Calculated properties

According to PET-MAD-S 1.6 (machine-learned potential), ZrS2 (space group P21/c) has a conventional cell volume (Z = 4) of 251.0 Å³.
At the r2SCAN+rVV10 level, Li5AgHg3Sb4 (space group P-43m) shows a unit-cell volume (Z = 1) of 283.8 Å³.
At the r²SCAN level, ThNiSn (space group P63mc) shows a conventional cell volume (6 atoms) of 136.7 Å³ and a volume per atom of 22.79 Å³.
At the PBEsol level, LuS (space group F-43m) shows a cell volume V (8 atoms) of 204.1 Å³.
According to r²SCAN, CaZrNi4 (space group F-43m) has a unit-cell volume (24 atoms) of 340.3 Å³.
According to PBE+U, La4CuVO8 (space group Cmmm) has a unit cell volume of 395.4 Å³ and a number of atoms in the cell of 28.
According to r2SCAN+rVV10, CoAu3Cu2Sn6 (space group C2/m) has a volume of the unit cell of 479.6 Å³ and a number of atoms in the cell of 24.
At the r²SCAN level, Y3AgS (space group Pnma) shows a cell volume V of 511.2 Å³ and a number of atoms in the cell of 20.
According to r2SCAN+D3(BJ), WRe2S4Se2 (space group P-6m2) has a cell volume of 177.1 Å³, a number of formula units Z of 1 and a volume per atom of 19.68 Å³.
According to PBEsol, ordered Ga0.8Al0.2P (space group R3m) has a unit cell volume (hexagonal axes) of 604.8 Å³ and a number of atoms in the cell of 30.
At the r2SCAN+U level, RbBaMnO4 (space group Pnma) shows a volume of the unit cell of 479.1 Å³ and a number of atoms in the cell of 28.
At the PET-OMat-S (machine-learned potential) level, FePt2Ni (space group P4/mmm) shows a unit cell volume (4 atoms) of 54.55 Å³.